formula, method, energy of formation [eV/atom]
half-Heusler TaCoSn, LDA, -0.37